We ran r²SCAN+U on FMn4O7 in Pc and found that its manganese 3d density of states at the Fermi energy per eV per manganese atom is 0.097, its oxygen 2p density of states at the Fermi energy per eV per oxygen atom is 0.037 and its fluorine 2p density of states at the Fermi energy per eV per fluorine atom is 0.010.

We ran r2SCAN on In2O7Rb2Sc2 in P-31m and found that its mean Bader charge on rubidium atoms is 0.84 e, its mean Bader charge on scandium atoms is 2.11 e, its mean Bader charge on indium atoms is 1.82 e and its mean Bader charge on oxygen atoms is -1.36 e.